Simulation summary

With r2SCAN+rVV10 and r2SCAN, we obtain for AlPS4 [P222, no. 16] an α_h of 1.19, a hole polaron binding energy of 68 meV, a hole effective mass including the polaron correction of 2.1 m₀ and an average ħω_LO of 57 meV.